{"compound": "Y3CBi", "space_group": "Cmcm", "method": "DFT-r2SCAN", "shear modulus [GPa]": 44.7, "Young's modulus [GPa]": 112, "Poisson ratio": 0.25, "density [g/cm³]": 6.65, "hydrostatic bulk modulus [GPa]": 72.1, "universal anisotropy index": 0.46}